Simulation summary

- Li2HfTeO6 (space group R3, #146): MACE-MPA-0+D3(BJ) (machine-learned potential) unit cell volume (hexagonal axes) 323.0 Å³, number of atoms in the cell 30
- β-Sn: DFT (PBEsol) unit cell volume 107.7 Å³, number of atoms in the cell 4
- Tl3Cd2Cl7 (space group I4/mmm, #139): SevenNet-0 (machine-learned potential) unit cell volume 733.7 Å³, number of formula units Z 2
- KNa2P (space group Fm-3m): r2SCAN meta-GGA unit cell volume 368.0 Å³, number of atoms in the cell 16
- YCu2O4 (space group C2/c, #15): r2SCAN meta-GGA unit cell volume 303.5 Å³, number of formula units Z 4
- Ag7Cu2 (space group P-3m1, #164): EAM (force field) unit cell volume (9 atoms) 143.8 Å³, volume per atom 15.98 Å³
- Si2H4O2SSe (space group Pc, #7): HSE06+D3 unit cell volume (Z = 2) 292.9 Å³
- rock-salt SrS (space group Fm-3m): DFT (PBE) unit cell volume (8 atoms) 222.2 Å³, volume per atom 27.78 Å³
- Ti3WN6 (space group Pm): r2SCAN meta-GGA unit cell volume (Z = 2) 205.0 Å³
- Mg2RhCuO6 (space group R3): PET-OMat-S (machine-learned potential) unit cell volume (hexagonal axes) 310.4 Å³, number of atoms in the cell 30
- GeSi2C2Sn (space group Imm2): SevenNet-l3i5 (machine-learned potential) unit cell volume (12 atoms) 181.0 Å³
- NbCo2 (space group C2/m, #12): PET-OMat-S (machine-learned potential) unit cell volume (12 atoms) 154.9 Å³
- LuCoGaH2 (space group P-6m2, #187): r2SCAN+rVV10 unit cell volume (Z = 3) 168.3 Å³
- Cs2KRbAu2P2 (space group Pm, #6): DFT-LDA unit cell volume 236.5 Å³, number of formula units Z 1
- ScPtCuAl (space group F-43m, #216): HSE06 hybrid DFT unit cell volume (Z = 4) 248.1 Å³
- NbMo (space group Pm-3m): DFT (PBEsol) unit cell volume 32.52 Å³, number of formula units Z 1, volume per atom 16.26 Å³
- BaSrTe2 (space group P4/mmm): TPSSh unit cell volume 163.8 Å³, number of formula units Z 1
- hexagonal WC (space group P-6m2, #187): vdW-DF3-opt2 unit cell volume (2 atoms) 20.88 Å³
- Cl (space group Cmce, #64): r2SCAN+D3(BJ) unit cell volume (8 atoms) 208.0 Å³, volume per atom 26.00 Å³
- Mn2Au4Zn3 (space group C2/m, #12): DFT (PBEsol) unit cell volume (18 atoms) 274.6 Å³, volume per atom 15.25 Å³
- PbUHfO6 (space group P-31c, #163): r2SCAN meta-GGA unit cell volume (Z = 2) 285.3 Å³, volume per atom 15.85 Å³
- Pd: GFN1-xTB (tight binding) unit cell volume 63.33 Å³, number of atoms in the cell 4, volume per atom 15.83 Å³
- marcasite-type OsSb2: revTPSS unit cell volume (Z = 2) 127.0 Å³
- tetragonal WSi2 (space group I4/mmm, #139): DFT (PBE) unit cell volume (6 atoms) 82.06 Å³, volume per atom 13.68 Å³